## Ag2FeO2 (R-3m)
PBE results
remark: another spin order may be lower
magnetic moment: 1.32 μB per formula unit

## AcMn2SnO6 (P1, No. 1)
r2SCAN+U results
net magnetic moment: 0.00 μB per formula unit

## Ce3MnGaS7 (P6_3, No. 173)
r2SCAN results
magnetic moment: 0.00 μB/formula unit

## Mn3Co4Sn2 (P-3m1)
HSE06 results
remark: another spin order may be lower
net magnetic moment: 19.01 μB/formula unit

## USSe (Pnma, No. 62)
rVV10 results
total magnetic moment: 2.00 μB/formula unit

## MnWIr6 (P-6m2)
LDA results
remark: not the ground state
magnetic moment: 2.28 μB/formula unit

## ScIn5S4 (P2_1/m, No. 11)
r2SCAN+rVV10 results
total spin moment per formula unit: 0.00 μB

## NiTa2N3 (P6_3/mcm, No. 193)
r2SCAN results
remark: the magnetic order is undecided
magnetic moment: 1.95 μB per formula unit

## MnZn3Pt12 (Im-3m, No. 229)
LDA results
remark: another spin order may be lower
total spin moment: 3.67 μB/formula unit

## Mo3VS8 (P-6m2, No. 187)
rev-vdW-DF2 results
magnetic moment: 0.69 μB per formula unit

## K2BaAu3Bi3 (P6_3/mcm, No. 193)
r2SCAN results
net moment m per formula unit: 0.00 μB

## Ru6ZnGa5 (Cmmm, No. 65)
r2SCAN results
net moment per formula unit: 2.35 μB

## Ag3Cl2F (I4/mmm)
r2SCAN results
net moment per formula unit: 0.00 μB

## Zr6ON2 (Pnnm, No. 58)
r2SCAN results
magnetic moment per formula unit: 0.00 μB

## Si(SO4)2 (P-4)
r2SCAN+D4 results
magnetic moment per formula unit: 0.00 μB

## LiFePt2 (P4/mmm, No. 123)
PBE results
net moment: 0.00 μB/formula unit

## Rb2ZnSiTe2Se2 (P-42_1m, No. 113)
r2SCAN+rVV10 results
total spin moment per formula unit: 0.00 μB

## Sr3NiTa2O9 (P-3m1)
PBE+U results
remark: other calculations of this phase find no net moment
total spin moment: 2.00 μB/formula unit

## Ni4O(PO4)2 (P-1, No. 2)
r2SCAN+U results
net magnetic moment: 0.00 μB/formula unit

## AgHf8Zr7O32 (P1, No. 1)
r2SCAN results
remark: the magnetic order is undecided
total magnetic moment: 1.00 μB/formula unit

## Ba4GaSn3 (Pmm2, No. 25)
r2SCAN+rVV10 results
remark: the magnetic order is undecided
total magnetic moment: 0.52 μB per formula unit

## Hf3AlO (Pm-3m, No. 221)
PBE results
total magnetic moment: 0.00 μB/formula unit

## NaVAs (P4/nmm, No. 129)
r2SCAN+rVV10 results
net moment per formula unit: 0.00 μB

## Ca2ThNpN4 (P2/m)
r2SCAN results
total spin moment per formula unit: 0.00 μB

## Na2CdSiO4 (Pc, No. 7)
r2SCAN results
net magnetic moment: 0.00 μB/formula unit

## BeGeN2 (Pna2_1, No. 33)
HSE06 results
total magnetic moment: 0.00 μB/formula unit

## ScPu2Cl6 (C2/m, No. 12)
r2SCAN+rVV10 results
magnetic moment: 13.00 μB per formula unit

## Li8Pb5 (I4/mmm, No. 139)
PBEsol results
magnetic moment: 0.00 μB/formula unit

## CdInAlTe4 (I-4, No. 82)
r2SCAN results
net moment: 0.00 μB/formula unit

## Cu2Ge (Pnma)
r2SCAN results
total spin moment: 0.00 μB per formula unit

## MnRu2Sn (Fm-3m)
r2SCAN results
remark: not the ground state
magnetic moment: 3.19 μB/formula unit

## Ba2Nb2O5 (P4/mmm, No. 123)
r2SCAN results
total magnetic moment: 0.00 μB/formula unit